Computed values

Q: What does DFT (r2SCAN) give for TiPt12In3 intermetallic (space group P4/mmm, No. 123)?
A: The E_form is -0.58 eV per atom.

Q: What does r²SCAN+rVV10 give for C16H10O2S (space group P-1, No. 2)?
A: The elastic modulus c45 is -0.2 GPa, the elastic modulus c46 is -2.1 GPa and the elastic modulus c56 is 2.2 GPa.